## FeVB3 (space group Cmcm, #63)
DFT-r2SCAN results
first-neighbor distance r(B–B): 1.72 angstrom
shortest Fe–B bond length: 2.07 angstrom
shortest V–B bond length: 2.27 angstrom

## SnAuAg14 (space group Amm2, #38)
DFT-r2SCAN results
first-neighbor distance r(Ag–Ag): 2.88 angstrom
shortest Ag–Au bond length: 2.91 angstrom
shortest Ag–Sn bond length: 2.91 angstrom

## OsTlCl5 (space group P-1, #2)
r2SCAN+rVV10 results
shortest Os–Cl bond length: 2.30 angstrom
shortest Tl–Cl bond length: 3.24 angstrom

## RuTlBr6 (space group C2/m, #12)
r2SCAN+rVV10 results
shortest Ru–Br bond length: 2.48 angstrom
shortest Tl–Br bond length: 2.75 angstrom

## C8H6Br2I3S6 (space group Cmcm, #63)
r2SCAN+rVV10 results
shortest C–H bond length: 1.09 angstrom
first-neighbor distance r(C–C): 1.35 angstrom
shortest C–S bond length: 1.72 angstrom
shortest C–Br bond length: 1.87 angstrom
first-neighbor distance r(I–I): 2.93 angstrom

## KCON5 (space group P21/c)
DFT-r2SCAN results
first-neighbor distance r(N–N): 1.28 angstrom
shortest O–N bond length: 1.28 angstrom
shortest C–N bond length: 1.34 angstrom
shortest K–O bond length: 2.87 angstrom

## Ba2PuPoO6 (space group P-1)
r2SCAN+U results
shortest Pu–O bond length: 2.23 angstrom
shortest Po–O bond length: 2.24 angstrom
shortest Ba–O bond length: 2.68 angstrom

## chromium tetraphosphide (space group C2/c, #15)
DFT-r2SCAN results
first-neighbor distance r(P–P): 2.18 angstrom
shortest Cr–P bond length: 2.30 angstrom